Computed values

Compound, Space group, Case, Functional, Remark, Result, measured
C₁₂H₂AgBr₂N₄, P1̄, -, r2SCAN+rVV10 shifted to the HSE06 gap, -, computed offset of the absorption onset above the band gap 0.10 eV; photon energy hν at the 10 per micron onset of direct absorption 0.69 eV; maximum theoretical PV efficiency for a 0.5-micrometer-thick absorber (direct absorption only) 14.4 %, -
spinel Co₂ZnO₄, -, -, rVV10, -, mean atomic volume 9.8 Å^3/atom, -
RbScSiSe4, P21/m, -, DFT-HSE06, -, computed bandgap 2.32 eV, -
Ba2AuGaP, P21/m, -, r2SCAN+rVV10, -, Ba 5d contribution to N(E_F) in states per eV per Ba atom 0.54; Au 5d contribution to N(E_F) in states per eV per Au atom 0.062; Ga 4s contribution to N(E_F) in states per eV per Ga atom 0.051; Ga 4p contribution to N(E_F) in states per eV per Ga atom 0.36; P 3p contribution to N(E_F) in states per eV per P atom 0.13, -
C₁₀H₆O₂, P1̄, pressure: 0.5 GPa, MS0, -, computed bandgap 3.16 eV, -
Mn3H13P7O17, P1, -, r2SCAN+U+rVV10, -, formation energy -1.53 eV per atom, -
pyrite-type MgTe2, Pa-3, -, DFT-HSE06, -, computed bandgap 1.81 eV, -
Ag₅IrCa₆, Cmmm, -, DFT-r2SCAN, -, free-carrier plasma energy without interband screening 4.95 eV; lowest principal unscreened plasma frequency 4.83 eV; lowest plasmon frequency 10.53 eV; −ε_1/ε_2 at 633 nm 0.82; solar absorptance of an opaque sample 32 %; daylight transmission at 10 nm thickness 44 %, -
VMn₃Li₃S₈, R3̄m, -, DFT-r2SCAN, -, "resistivity × MFP, worst axis 116 ×10⁻¹⁶ Ω m²; current spin polarization 100 %", -
Fr₂HBr, R3̄m, -, r2SCAN+rVV10, -, electron effective mass in the ab plane 0.44 mₑ; electron effective mass m_e* along the c direction 0.51 mₑ, -
Be₂SrN₂, I4/mcm, -, DFT-r2SCAN, -, average on-site force constant of Sr 120 N/m; average on-site force constant of Be 281 N/m; average on-site force constant of N 284 N/m, -
InPt₆Rh, C2/m, -, DFT-r2SCAN, -, mean net atomic charge of Rh from Bader analysis 0.30 e; mean net atomic charge of Pt from Bader analysis -0.24 e; mean net atomic charge of In from Bader analysis 1.12 e, -
Hf4Co2IrCu, R-3m, -, DFT-r2SCAN, -, formation energy -0.51 eV per atom, -
Hf4S2Se5Te, P3m1, -, r2SCAN+D3(BJ), -, wavenumber of the lowest-lying optical phonon at the Brillouin zone centre (negative if imaginary) 14.19 cm-1, -
La2NiPdSb2, P-6m2, -, DFT-HSE06, -, computed E_gap with SO coupling 0.00 eV, -
non-crystalline (In₂O₃)₀.₃₁(Ga₂O₃)₀.₂₇₈(ZnO)₀.₄₁₃, -, -, r2SCAN+rVV10, a learned potential made the glass, harmonic heat capacity at 500 K 0.495 J g⁻¹ K⁻¹; harmonic heat capacity at 600 K 0.509 J g⁻¹ K⁻¹, -
C18H16N2S2, P21/c, -, r2SCAN+rVV10, -, electron density-of-states effective mass 5.7 mₑ; effective DOS N_c (T = 300 K) 3.4e+20 cm^-3; energy difference between the first and second conduction bands 0.00 eV; m_h* 6.3 mₑ; valence-band density-of-states effective mass 6.8 mₑ; effective valence band density of states (300 K) 4.4e+20 cm^-3, -
Pd4CuSb, C2/m, -, DFT-r2SCAN, -, mean net atomic charge of Pd from Bader analysis -0.22 e; mean net atomic charge of Cu from Bader analysis 0.26 e; mean net atomic charge of Sb from Bader analysis 0.61 e, -
MnCoAl12, Amm2, "neutral Al vacancy (next to 9 Al and 2 Mn), 28-atom cell, from the pure elements", optB88-vdW, doubtful: it includes the strain energy of another functional's geometry, formation enthalpy 1.15 eV, -
Zr4CAs2N, P-3m1, -, DFT-r2SCAN, -, average interband dielectric loss factor ε″ over the 800–2500 nm band 23, -
InCuTe₂, I4̄2d, "nitrogen on the tellurium site (N_Te), defect formation energy minimized over growth conditions", r2SCAN+rVV10 with HSE06 band edges, -, "formation energy (charge 0, Fermi level at VBM) 3.08 eV; formation energy (charge -1, Fermi level at VBM) 3.12 eV", -
Co₃ScB₂, P6/mmm, +1% [112̄0] uniaxial strain, MACE-MPA-0 (machine-learned potential), -, "E(ε) − E(0) 0.918 meV per atom; uniaxial stress (+ tensile, − compressive) 2.877 GPa", -
Mg2Zr5O12, P-1, (112) surface, DFT-r2SCAN, -, surface ionisation energy 6.94 eV, -
Ga₂Se₃, P2₁/m, -, r2SCAN+D4, -, computed bandgap 1.15 eV, Ga2Se3 (phase not stated): band gap 1.9 eV